When HoNdNa$_{2}$O$_{4}$ (space group I-4m2) is calculated with DFT (r2SCAN), the conduction-band effective mass is 0.41 m_0.

When Zn$_{2}$Ag$_{3}$CuSi$_{2}$S$_{8}$ (space group P1) (uniaxial [010] strain of +2%) is calculated with DFT-PBEsol, the conduction-band effective mass is 0.20 m_0.

When Sn5Ge3O8 (space group P4mm) (+1.5% biaxial strain in the (001) plane, other dimensions held) is calculated with rev-vdW-DF2 (remark: doubtful), the conduction-band effective mass is 0.30 m_0.

When NiHgNa$_{2}$F$_{7}$ (space group Imma) is calculated with r2SCAN+U, the conduction-band effective mass is 5.50 m_0.